First-principles data

- ordered Ta₀.₅Nb₀.₅SiP (space group Pm, No. 6): optB86b-vdW (remark: doubtful: it includes the strain energy of another functional's geometry) energy of formation -0.35 eV/atom
- SrO2 (space group Pa-3): DFT (r2SCAN) energy of formation -2.04 eV/atom; vs experimental value: SrO2 (tetragonal, I4/mmm): formation enthalpy = -633.5 kJ/mol (298 K)
- SrPtSbAs (space group P-1): DFT (r2SCAN) (remark: doubtful: it includes the strain energy of another functional's geometry) energy of formation -0.87 eV/atom
- LaYMnRh₂ (space group Pmmm, No. 47), superlattice with 1/1 periodicity: DFT (r2SCAN) energy of formation -0.67 eV/atom
- InAl₂ (space group P-3m1, No. 164): PET-OMAD-S (machine-learned potential) energy of formation 0.14 eV/atom
- SmTaN₂ (space group Pnma, No. 62): DFT (r2SCAN) energy of formation -1.56 eV/atom
- Ru₄AlSn₃ (space group Im-3m, No. 229): DFT (r2SCAN) energy of formation -0.23 eV/atom
- ordered Ta₀.₇₅Nb₀.₂₅AsSe (space group Pm, No. 6): MACE-MPA-0 (machine-learned potential) (remark: doubtful: it relaxed to a cell whose proportions differ from the given one's by over 8%) energy of formation -0.42 eV/atom